Au5Li4 in I4/mmm, #139 by r2SCAN => Fermi-level DOS including spin-orbit effects 0.19 per eV per atom
Zr6NiSb2 in P-62m by r2SCAN => Fermi-level DOS including spin-orbit effects 0.73 per eV per atom